{"formula": "tetragonal BaTe3", "sg": "P-421m", "case": "at T = 300 K", "xc": "r²SCAN+rVV10", "cubic anharmonic force as a percentage of the harmonic force at classical thermal displacements": 23, "percentage contribution of four-phonon processes to the scattering of heat-carrying phonons": 9, "100 × κ_C/(κ_P + κ_C)": 10}
{"formula": "BaSrMgSe3", "sg": "Pnma", "case": "at 600 K", "xc": "r²SCAN+rVV10", "cubic anharmonic force as a percentage of the harmonic force at classical thermal displacements": 27, "percentage contribution of four-phonon processes to the scattering of heat-carrying phonons": 16, "100 × κ_C/(κ_P + κ_C)": 23}
{"formula": "orthorhombic Ta2SrBaO7", "sg": "Immm", "case": "at T = 300 K", "xc": "r²SCAN", "cubic anharmonic force as a percentage of the harmonic force at classical thermal displacements": 14, "percentage contribution of four-phonon processes to the scattering of heat-carrying phonons": 7, "100 × κ_C/(κ_P + κ_C)": 13}
{"formula": "monoclinic Au3BiO6", "sg": "C2/m", "case": "at T = 600 K", "xc": "r²SCAN", "cubic anharmonic force as a percentage of the harmonic force at classical thermal displacements": 21, "percentage contribution of four-phonon processes to the scattering of heat-carrying phonons": 19, "100 × κ_C/(κ_P + κ_C)": 22}
{"formula": "Ba3GeS5", "sg": "Pnma", "case": "at 300 K", "xc": "r²SCAN+rVV10", "cubic anharmonic force as a percentage of the harmonic force at classical thermal displacements": 19, "percentage contribution of four-phonon processes to the scattering of heat-carrying phonons": 9, "100 × κ_C/(κ_P + κ_C)": 22}
{"formula": "HgCd2S3", "sg": "Cmc21", "case": "at 300 K", "xc": "r²SCAN+rVV10", "cubic anharmonic force as a percentage of the harmonic force at classical thermal displacements": 25, "percentage contribution of four-phonon processes to the scattering of heat-carrying phonons": 33, "100 × κ_C/(κ_P + κ_C)": 10}
{"formula": "CdSnSbAs", "sg": "I212121", "case": "at 600 K", "xc": "r²SCAN+rVV10", "cubic anharmonic force as a percentage of the harmonic force at classical thermal displacements": 28, "percentage contribution of four-phonon processes to the scattering of heat-carrying phonons": 31, "100 × κ_C/(κ_P + κ_C)": 6}
{"formula": "rhombohedral ScHo3O6", "sg": "R-3", "case": "at T = 600 K", "xc": "r²SCAN", "cubic anharmonic force as a percentage of the harmonic force at classical thermal displacements": 20, "percentage contribution of four-phonon processes to the scattering of heat-carrying phonons": 5, "100 × κ_C/(κ_P + κ_C)": 9}
{"formula": "KEuIrH6", "sg": "F-43m", "case": "at 300 K", "xc": "r²SCAN", "cubic anharmonic force as a percentage of the harmonic force at classical thermal displacements": 20}
{"formula": "orthorhombic FeCoCs2S4", "sg": "Fddd", "case": "at T = 300 K", "xc": "r²SCAN+rVV10", "remark": "These force constants put the top of the spectrum at 387 cm⁻¹, where frozen waves give 444, so the fit is doubtful", "cubic anharmonic force as a percentage of the harmonic force at classical thermal displacements": 24, "percentage contribution of four-phonon processes to the scattering of heat-carrying phonons": 10, "100 × κ_C/(κ_P + κ_C)": 10}
{"formula": "rhombohedral CoNi2TeO6", "sg": "R3", "case": "at T = 300 K", "xc": "r²SCAN+U", "cubic anharmonic force as a percentage of the harmonic force at classical thermal displacements": 14, "percentage contribution of four-phonon processes to the scattering of heat-carrying phonons": 4, "100 × κ_C/(κ_P + κ_C)": 2}
{"formula": "BaCe2O4", "sg": "Pnma", "case": "at 300 K", "xc": "r²SCAN+U", "cubic anharmonic force as a percentage of the harmonic force at classical thermal displacements": 16, "percentage contribution of four-phonon processes to the scattering of heat-carrying phonons": 11, "100 × κ_C/(κ_P + κ_C)": 15}
{"formula": "orthorhombic ZnTb2BaO5", "sg": "Pnma", "case": "at T = 600 K", "xc": "r²SCAN", "cubic anharmonic force as a percentage of the harmonic force at classical thermal displacements": 21, "percentage contribution of four-phonon processes to the scattering of heat-carrying phonons": 14, "100 × κ_C/(κ_P + κ_C)": 34}
{"formula": "monoclinic WCoSr2O6", "case": "at T = 600 K", "xc": "r²SCAN+U", "cubic anharmonic force as a percentage of the harmonic force at classical thermal displacements": 21, "percentage contribution of four-phonon processes to the scattering of heat-carrying phonons": 17, "100 × κ_C/(κ_P + κ_C)": 31}
{"formula": "monoclinic CuMgS2O8", "sg": "P21/c", "case": "at T = 600 K", "xc": "r²SCAN", "cubic anharmonic force as a percentage of the harmonic force at classical thermal displacements": 18, "percentage contribution of four-phonon processes to the scattering of heat-carrying phonons": 25, "100 × κ_C/(κ_P + κ_C)": 27}
{"formula": "tetragonal MgSrGe", "sg": "P4/nmm", "case": "at T = 300 K", "xc": "r²SCAN", "cubic anharmonic force as a percentage of the harmonic force at classical thermal displacements": 17, "percentage contribution of four-phonon processes to the scattering of heat-carrying phonons": 9, "100 × κ_C/(κ_P + κ_C)": 2}
{"formula": "tetragonal ordered CaSe0.5S0.5", "sg": "P4/mmm", "case": "at T = 600 K", "xc": "r²SCAN", "cubic anharmonic force as a percentage of the harmonic force at classical thermal displacements": 22, "percentage contribution of four-phonon processes to the scattering of heat-carrying phonons": 19, "100 × κ_C/(κ_P + κ_C)": 3}
{"formula": "tetragonal MnNdSbO", "sg": "P4/nmm", "case": "at T = 300 K", "xc": "r²SCAN", "cubic anharmonic force as a percentage of the harmonic force at classical thermal displacements": 18, "percentage contribution of four-phonon processes to the scattering of heat-carrying phonons": 8, "100 × κ_C/(κ_P + κ_C)": 1}
{"formula": "B6C", "sg": "R-3m", "case": "at 600 K", "xc": "r²SCAN", "cubic anharmonic force as a percentage of the harmonic force at classical thermal displacements": 18, "percentage contribution of four-phonon processes to the scattering of heat-carrying phonons": 4, "100 × κ_C/(κ_P + κ_C)": 2}
{"formula": "chalcopyrite MgSiP2", "case": "at T = 300 K", "xc": "r²SCAN", "cubic anharmonic force as a percentage of the harmonic force at classical thermal displacements": 17, "percentage contribution of four-phonon processes to the scattering of heat-carrying phonons": 7, "100 × κ_C/(κ_P + κ_C)": 1}
{"formula": "tetragonal MoMg2O4", "sg": "P4122", "case": "at T = 600 K", "xc": "r²SCAN+U", "cubic anharmonic force as a percentage of the harmonic force at classical thermal displacements": 22, "percentage contribution of four-phonon processes to the scattering of heat-carrying phonons": 5, "100 × κ_C/(κ_P + κ_C)": 11}
{"formula": "tetragonal ordered MgSe0.5S0.5", "sg": "I-42d", "case": "at T = 300 K", "xc": "r²SCAN", "cubic anharmonic force as a percentage of the harmonic force at classical thermal displacements": 21, "percentage contribution of four-phonon processes to the scattering of heat-carrying phonons": 9, "100 × κ_C/(κ_P + κ_C)": 1}
{"formula": "orthorhombic Cr2BaO4", "sg": "Pmmn", "case": "at T = 600 K", "xc": "r²SCAN+U", "cubic anharmonic force as a percentage of the harmonic force at classical thermal displacements": 20, "percentage contribution of four-phonon processes to the scattering of heat-carrying phonons": 8, "100 × κ_C/(κ_P + κ_C)": 8}
{"formula": "orthorhombic BiSrO2Cl", "sg": "Cmcm", "case": "at T = 300 K", "xc": "r²SCAN", "cubic anharmonic force as a percentage of the harmonic force at classical thermal displacements": 16, "percentage contribution of four-phonon processes to the scattering of heat-carrying phonons": 12, "100 × κ_C/(κ_P + κ_C)": 5}